Simulation summary

* WMo (Cmmm): WC unit-cell volume 62.75 Å³, number of atoms in the cell 4
* H2Pb2Se2BrCl (Cm): r2SCAN+rVV10 volume of the unit cell (Z = 2) 397.8 Å³
* Ni4TeO8 (P-1): r2SCAN+U volume of the conventional unit cell 145.3 Å³, number of atoms in the cell 13
* Ta2MoRh (P4/mmm): r2SCAN meta-GGA cell volume (Z = 1) 65.05 Å³, volume per atom 16.26 Å³
* RbMn2S4 (P2/m): DFT (PBE) unit-cell volume 158.0 Å³, number of formula units Z 1, volume per atom 22.57 Å³
* BaMgOTe (R3m): SevenNet-l3i5+D3(BJ) (machine-learned potential) conventional cell volume (hexagonal axes) 285.1 Å³, number of atoms in the cell 12
* Si3As2P (Amm2): r2SCAN meta-GGA volume of the conventional unit cell (Z = 4) 601.9 Å³
* TaO2F (Imma): r2SCAN meta-GGA unit-cell volume (16 atoms) 242.6 Å³
* TaNb3C2N2 (Pmm2): DFT (PBEsol) cell volume V 87.59 Å³, number of atoms in the cell 8
* ZrTiNb4Mo6 (C2/m): r2SCAN meta-GGA cell volume 402.7 Å³, number of formula units Z 2
* Ca3Al2Si3O12 garnet: r2SCAN meta-GGA unit cell volume (Z = 8) 1662 Å³
* SrCa2PbTe3Se (Pm): DFT (PBEsol) unit cell volume 253.3 Å³, number of formula units Z 1, volume per atom 31.67 Å³
* Cd2SSe (P3m1): DFT (PBE) cell volume 112.6 Å³, number of formula units Z 1
* Al2In4PAs5 (P1): PET-OMAD-S+D3(BJ) (machine-learned potential) unit cell volume (Z = 1) 300.2 Å³
* Ti2VSe6 (C2/m): vdW-DF2 cell volume (18 atoms) 447.1 Å³, volume per atom 24.84 Å³
* cubic perovskite CaZrO3: optB88-vdW unit-cell volume 70.82 Å³, number of atoms in the cell 5